Simulation summary

SrMn2C2 (I4/mmm); DFT-r2SCAN; R(450 nm) 28 %; R(550 nm) 38 %; R(633 nm) 41 %; R(650 nm) 41 %
cotunnite-type BaF$_{2}$; DFT-r2SCAN; energy offset between the first and second valence bands 0.00 eV
tetragonal RaSr$_{2}$CoO$_{5}$ (I4/mcm, no. 140); r2SCAN+U shifted to the HSE06 gap; refractive index in the long-wavelength limit 2.17; ion-clamped dielectric constant 4.70; n at 589 nm 2.36; birefringence Δn at long wavelengths 0.207; optical birefringence at 589 nm 0.194; photon energy at which the direct absorption coefficient reaches 1 μm⁻¹ 1.64 eV
hexagonal MgMn$_{3}$Rh$_{3}$P$_{4}$ (P$\bar{6}$m2, no. 187); DFT-r2SCAN; bulk elastic modulus 142 GPa
ε-VO(PO$_{4}$) (Cc, no. 9), hole transport; HSE06 + SOC; S (300 K, doping 1e+18 cm⁻³) 718 μV K⁻¹; S (300 K, doping 1e+19 cm⁻³) 520 μV K⁻¹; S (300 K, doping 1e+20 cm⁻³) 324 μV K⁻¹; S (300 K, doping 1e+21 cm⁻³) 142 μV K⁻¹
Sr4V4O11 (Pm); r2SCAN+U; bulk elastic modulus 143 GPa
orthorhombic BaFe$_{2}$(P$_{2}$O$_{7}$)F$_{2}$ (Pmmn, no. 59); r2SCAN+U; electric field gradient V$_{zz}$ at Ba 5.90 ×10²¹ V/m²; electric field gradient asymmetry η at the barium nucleus 0.28; modulus of the barium nuclear quadrupole coupling e²Qq/h 33.7 MHz; highest nuclear quadrupole resonance frequency of barium 17.1 MHz; electric field gradient V$_{zz}$ at Fe 13.6 ×10²¹ V/m²; electric field gradient asymmetry η at the iron nucleus 0.66
amorphous ZrO$_{2}$ with a Ru$_{3}$Sc overlayer; r2SCAN with HSE06 band edges (remark: a learned potential made the glass; doubtful); hole barrier height 4.033 eV